Calculated properties

When ordered In<sub>0.5</sub>Al<sub>0.5</sub>Sb (space group R3m) is calculated with PET-OMAD-S (machine-learned potential), the lowest zone-center optical phonon frequency (negative if imaginary) is 44.33 cm⁻¹, the average linear thermal expansion coefficient at room temperature is 1.464 ppm/K, the Grüneisen parameter at room temperature is 0.167, the isobaric heat capacity C<sub>p</sub> at room temperature is 47.10 J/(mol K) and the S at 298.15 K is 76.22 J/(mol K). We ran PBEsol on ScCu2 (space group I4/mmm) and found that its S at 298.15 K is 101.07 J/(mol K). When AgBaSb (space group P6<sub>3</sub>/mmc) is calculated with PET-OMAD-S (machine-learned potential), the lowest zone-center optical phonon frequency (negative if imaginary) is 54.71 cm⁻¹, the average linear thermal expansion coefficient at room temperature is 20.45 ppm/K, the linear thermal expansion coefficient perpendicular to the c axis at room temperature is 9.894 ppm/K, the α<sub>c</sub> at room temperature is 41.55 ppm/K, the Grüneisen parameter at room temperature is 1.764 and the isobaric heat capacity C<sub>p</sub> at room temperature is 75.90 J/(mol K). We ran r2SCAN, harmonic on BeRh<sub>2</sub> (space group I4/mmm) and found that its band-edge frequency ratio f<sub>upper</sub>/f<sub>lower</sub> of the first phononic bandgap calculated with r2SCAN (1 if no gap exists) is 1.76, its zero-point vibrational energy (ZPVE) from the r2SCAN meta-GGA is 46.7 meV per atom and its harmonic vibrational entropy at 298 K from r2SCAN is 78.0 J/(mol K). When AlAs<sub>3</sub>In<sub>2</sub> (space group I-4m2) is calculated with PBEsol, the lowest zone-center optical phonon frequency (negative if imaginary) is 51.14 cm⁻¹, the average linear thermal expansion coefficient at room temperature is 4.729 ppm/K, the Grüneisen parameter at room temperature is 0.588, the isobaric heat capacity C<sub>p</sub> at room temperature is 139.98 J/(mol K) and the S at 298.15 K is 211.98 J/(mol K). We ran a learned potential, harmonic, at constant volume, on a structure that the potential relaxed and DFT didn't on SiH3Cl (space group Cmc21) and found that its MLIP harmonic C<sub>V</sub>(298 K) is 67.0 J/(mol K). When BaO (Fm-3m) is measured, the linear thermal expansion coefficient is 17.8 10⁻⁶/K (mean), the Grüneisen parameter is 1.598 (rock salt, 296 K), the heat capacity is 47.28 J/(mol K) (rock salt, 298 K) and the standard entropy is 72.1 J/(mol K) (cubic, 298 K). When rock-salt BaO (space group Fm-3m) is calculated with LDA, the average linear thermal expansion coefficient at room temperature is 12.48 ppm/K, the Grüneisen parameter at room temperature is 1.691, the isobaric heat capacity C<sub>p</sub> at room temperature is 47.70 J/(mol K) and the S at 298.15 K is 70.58 J/(mol K). We ran PET-OMAD-S (machine-learned potential) on ordered Si<sub>0.5</sub>Ge<sub>0.5</sub>O<sub>2</sub> (space group I4<sub>1</sub>md) and found that its average linear thermal expansion coefficient at room temperature is 5.517 ppm/K, its Grüneisen parameter at room temperature is 1.325, its isobaric heat capacity C<sub>p</sub> at room temperature is 48.03 J/(mol K) and its S at 298.15 K is 33.93 J/(mol K). We ran PET-OMAD-S (machine-learned potential) on CaAl2Si2-type As<sub>2</sub>BaCd<sub>2</sub> and found that its lowest zone-center optical phonon frequency (negative if imaginary) is 56.12 cm⁻¹, its average linear thermal expansion coefficient at room temperature is 17.89 ppm/K, its linear thermal expansion coefficient perpendicular to the c axis at room temperature is 13.00 ppm/K, its α<sub>c</sub> at room temperature is 27.65 ppm/K, its Grüneisen parameter at room temperature is 1.674 and its isobaric heat capacity C<sub>p</sub> at room temperature is 124.75 J/(mol K). We ran PET-OMAD-S (machine-learned potential) on As<sub>2</sub>BGa (space group P-4m2) and found that its lowest zone-center optical phonon frequency (negative if imaginary) is 106.5 cm⁻¹, its average linear thermal expansion coefficient at room temperature is 5.755 ppm/K, its linear thermal expansion coefficient perpendicular to the c axis at room temperature is 5.001 ppm/K, its α<sub>c</sub> at room temperature is 7.264 ppm/K, its Grüneisen parameter at room temperature is 0.809 and its isobaric heat capacity C<sub>p</sub> at room temperature is 84.72 J/(mol K). We ran PET-OMAD, harmonic (on a structure that the potential relaxed and DFT didn't) on AgCuS (space group Cmcm) (element: Cu) and found that its upper-to-lower edge frequency ratio of the lowest phonon band gap (machine-learning potential, 1 if no gap) is 1.26, its vibrational zero-point energy calculated with a machine learning force field is 30.3 meV per atom, its S<sub>vib</sub> (298 K, MLIP) is 116.1 J/(mol K), its MLIP harmonic C<sub>V</sub>(298 K) is 69.6 J/(mol K), its Cu phonon band center (MLIP) is 135 cm⁻¹ and its √⟨u²⟩ per Cartesian direction for Cu at T = 298 K (machine-learned force field) is 0.129 Å. As measured, STi (P63/mmc) has a standard entropy of 13.5 cal/(mol K) (298 K). We ran PET-OMAD-S (machine-learned potential) on NiAs-type STi and found that its S at 298.15 K is 43.10 J/(mol K).